First-principles data

LaScSi [P4/nmm, no. 129], (001)-oriented surface | PBE | electron work function: 2.42 eV
Cu$_{2}$Li$_{4}$S$_{3}$ [Cmcm, no. 63] | r2SCAN+rVV10 | magnetic moment: 0.00 μB per atom
BCMoW [Cmcm, no. 63] | r2SCAN | formation enthalpy: -0.20 eV atom⁻¹
RbScSe2 [R-3m] | r2SCAN+rVV10 | magnetic moment: 0.00 μB per atom
Cl$_{2}$Te$_{3}$ [P2$_{1}$/c, no. 14] | HSE06 | calculated electronic band gap: 1.40 eV; vs experiment: band gap = 1.35 eV (single crystal, electrical conductivity vs temperature)
HfNb6C [I4/mmm] | r2SCAN+rVV10 | volume: 16.8 Å³ per atom
AgO [C2/m] | PBE | magnetic moment: 0.00 μB per atom
TiGeN2O [Cm], +1.5% shear strain between [001] and [010] | PBEsol | reciprocal of the direction-averaged inverse hole effective mass: 1.582 mₑ | elastic strain energy: 0.255 meV atom⁻¹ | shear stress: 0.388 GPa